DFT results

Task: estimate the r²SCAN+rVV10 result for NbSeCl (R3m).
Answer: unit cell volume (hexagonal axes) 188.1 Å³ and number of atoms in the cell 9

Task: estimate the r2SCAN result for Sc4N3 (R-3m).
Answer: unit cell volume (hexagonal axes, Z = 3) 281.8 Å³

Task: estimate the PET-OMat-S (machine-learned potential) result for In₅AlN₆ (P31m).
Answer: unit cell volume 180.3 Å³ and number of atoms in the cell 12

Task: estimate the r²SCAN+rVV10 result for K₂CaZrSe₄ (C2/m).
Answer: unit cell volume (16 atoms) 439.2 Å³

Task: estimate the PET-OMat-S (machine-learned potential) result for Cu₆Pd₂Sn₃ (C2/m).
Answer: unit cell volume 337.1 Å³ and number of atoms in the cell 22

Q: What does r²SCAN+SOC give for Ba₂Rh (P4₂/mnm)?
A: The unit cell volume is 245.1 Å³ and the number of formula units Z is 2.

Q: What does B3LYP give for Co2B (I4/mcm)?
A: The unit cell volume is 107.4 Å³, the number of formula units Z is 4 and the volume per atom is 8.950 Å³.

Q: What does r2SCAN give for Mg2AlSbN4 (Pmn21)?
A: The unit cell volume (Z = 2) is 200.6 Å³.

Task: estimate the SOGGA result for Ta3W2Cu (P4/mmm).
Answer: unit cell volume 95.38 Å³ and number of atoms in the cell 6

Task: estimate the MEAM (force field) result for CoPd (R3̄m).
Answer: unit cell volume (hexagonal axes, Z = 3) 78.95 Å³

Task: estimate the r2SCAN result for K₂MgNbTe₄ (I4̄2m).
Answer: unit cell volume (Z = 2) 554.2 Å³

Task: estimate the r²SCAN+rVV10 result for Cs₂KAlBr₆ (Fm3̄m).
Answer: unit cell volume 1378 Å³ and number of atoms in the cell 40